Ni2B (I4/mcm), dilute O solute on B's site
functional: r2SCAN
enthalpy of solution at saturation: 5.05 eV
volume change ΔV: 4.0 Å³ per solute atom

B2 AlNi, dilute Sn solute
functional: r2SCAN
remark: it replaces Al
enthalpy of solution at saturation: 0.83 eV
volume change ΔV: 7.5 Å³ per solute atom

CaRuO3 (Pnma), dilute Ir solute
functional: r2SCAN
remark: it replaces Ru
enthalpy of solution at saturation: 0.16 eV
volume change ΔV: 0.9 Å³ per solute atom
solute magnetic moment: 0.3 Bohr magnetons

L21 AlFeCo₂, dilute Y solute
functional: r2SCAN
remark: it replaces Fe
enthalpy of solution at saturation: 2.00 eV
volume change ΔV: 13.2 Å³ per solute atom
solute magnetic moment: -0.2 Bohr magnetons

tetragonal In₃Zr (I4/mmm, #139), dilute Si solute
functional: r2SCAN
remark: it replaces In
enthalpy of solution at saturation: 0.76 eV
volume change ΔV: -8.6 Å³ per solute atom

orthorhombic Cr₂VC (Cmcm, #63), dilute Ag solute
functional: r2SCAN
remark: it replaces V
enthalpy of solution at saturation: 2.15 eV
volume change ΔV: 4.6 Å³ per solute atom

tetragonal NbTiN₂ (P4/mmm, #123), dilute Cu solute
functional: r2SCAN
remark: it replaces Nb
enthalpy of solution at saturation: 0.78 eV
volume change ΔV: -1.8 Å³ per solute atom

δ-AuSn (P63/mmc), dilute Ge solute
functional: r2SCAN
remark: it replaces Sn
enthalpy of solution at saturation: 0.34 eV
volume change ΔV: -6.2 Å³ per solute atom

L10 FePt (P4/mmm), dilute Mn solute
functional: r2SCAN
remark: it replaces Fe
enthalpy of solution at saturation: 0.23 eV
volume change ΔV: 1.5 Å³ per solute atom
solute magnetic moment: -4.0 Bohr magnetons

hexagonal Ti₃GaN₂ (P6₃/mmc, #194), dilute Si solute
functional: r2SCAN
remark: it replaces Ga
enthalpy of solution at saturation: 0.25 eV
volume change ΔV: -3.2 Å³ per solute atom

tetragonal AlMnFe₂ (I4mm, #107), dilute Cu solute
functional: r2SCAN
remark: it replaces Mn
enthalpy of solution at saturation: 0.23 eV
volume change ΔV: -1.0 Å³ per solute atom

tetragonal NbP (I4₁md, #109), dilute fluorine at the phosphorus position (F_P)
functional: r2SCAN
enthalpy of solution at saturation: 2.70 eV
volume change ΔV: -3.7 Å³ per solute atom

tetragonal ScSbSe (P4/nmm, #129), dilute Mg solute
functional: r2SCAN
remark: it replaces Sc
enthalpy of solution at saturation: 0.10 eV
volume change ΔV: 2.1 Å³ per solute atom

Sc2RuAl3 (P63/mmc), dilute Sr solute
functional: r2SCAN
remark: it replaces Sc
enthalpy of solution at saturation: 1.27 eV
volume change ΔV: 11.6 Å³ per solute atom

orthorhombic ordered TiGe₁.₅Si₀.₅ (C222₁, #20), dilute V solute
functional: r2SCAN
remark: it replaces Ti
enthalpy of solution at saturation: 0.39 eV
volume change ΔV: -4.4 Å³ per solute atom

Heusler MnCo₂Si (Fm3̄m, #225), dilute Al solute
functional: r2SCAN
remark: it replaces Si
enthalpy of solution at saturation: -0.05 eV
volume change ΔV: 1.6 Å³ per solute atom

tetragonal Mn₂VTi (P4/mmm, #123), dilute Ca solute
functional: r2SCAN
remark: it replaces Ti
enthalpy of solution at saturation: 2.83 eV
volume change ΔV: 40.6 Å³ per solute atom

tetragonal Bi₂MnSr (I4/mmm, #139), dilute Sn solute
functional: r²SCAN+rVV10
remark: it replaces Bi
enthalpy of solution at saturation: 0.26 eV
volume change ΔV: -3.0 Å³ per solute atom
solute magnetic moment: 0.1 Bohr magnetons

hexagonal BiCuSr (P6₃/mmc, #194), dilute Sn solute
functional: r²SCAN+rVV10
remark: it replaces Bi
enthalpy of solution at saturation: 0.24 eV
volume change ΔV: -4.3 Å³ per solute atom

tetragonal In₄La₃Ge (I4/mcm, #140), dilute Sb solute
functional: r2SCAN
remark: it replaces Ge
enthalpy of solution at saturation: 0.03 eV
volume change ΔV: 8.5 Å³ per solute atom

D03 WTa₃ (Fm3̄m, #225), dilute Si solute
functional: r2SCAN
remark: it replaces Ta
enthalpy of solution at saturation: 1.23 eV
volume change ΔV: -4.5 Å³ per solute atom

YMg2Cu9 (P63/mmc), dilute Se solute
functional: r2SCAN
remark: it replaces Cu
enthalpy of solution at saturation: 2.00 eV
volume change ΔV: 6.4 Å³ per solute atom

Ti6C2O (P42/mnm), dilute Sc solute on Ti's site
functional: r2SCAN
enthalpy of solution at saturation: 1.06 eV
volume change ΔV: 4.7 Å³ per solute atom

L10 PdMn (P4/mmm, #123), dilute Ca solute
functional: r2SCAN
remark: it replaces Mn
enthalpy of solution at saturation: 1.14 eV
volume change ΔV: 11.0 Å³ per solute atom

orthorhombic IrTaTe₄ (Pmn2₁, #31), dilute Cu solute
functional: r²SCAN+rVV10
remark: it replaces Ir
enthalpy of solution at saturation: 1.03 eV
volume change ΔV: -0.8 Å³ per solute atom

cubic Ni₃CoSi₈ (Pm3̄m, #221), dilute Ga solute
functional: r2SCAN
remark: it replaces Si
enthalpy of solution at saturation: -0.11 eV
volume change ΔV: 2.3 Å³ per solute atom

B2 CoFe, dilute Rh solute
functional: r2SCAN
remark: it replaces Co
enthalpy of solution at saturation: 0.22 eV
volume change ΔV: 4.8 Å³ per solute atom
solute magnetic moment: 1.0 Bohr magnetons

cubic WTa (Pm3̄m, #221), dilute P solute
functional: r2SCAN
remark: it replaces W
enthalpy of solution at saturation: 2.07 eV
volume change ΔV: -2.5 Å³ per solute atom

B33 NiTi (Cmcm, #63), dilute Mn solute
functional: r2SCAN
remark: it replaces Ti
enthalpy of solution at saturation: 0.50 eV
volume change ΔV: -1.9 Å³ per solute atom
solute magnetic moment: 3.7 Bohr magnetons